Computed values

Task: estimate the DFT (r2SCAN) result for tetragonal Zr4In2N (I4_1/amd).
Answer: density 7.38 g/cm³, energy above the lowest-energy combination of other phases 52 meV per atom, atomisation energy per atom 5.45 eV per atom and DOS at the Fermi level 0.42 per eV per atom

Q: What does r2SCAN+rVV10 give for Hg2TeS (P-4m2)?
A: The density is 7.76 g/cm³.

Task: estimate the DFT (r2SCAN) result for amorphous Ni82Co12P6 (remark: a learned potential made the glass; some cells are partly ordered).
Answer: density 8.75 g/cm³

Q: What does DFT (r2SCAN) give for trigonal Pt7Al3O6 (P-3m1)?
A: The density is 13.72 g/cm³, the energy above the lowest-energy combination of other phases is 39 meV per atom and the DOS at the Fermi level is 0.62 per eV per atom.